Ti₂Nb₃Cu₂ (I4/mmm) by r²SCAN => calculated band gap Eg 0.00 eV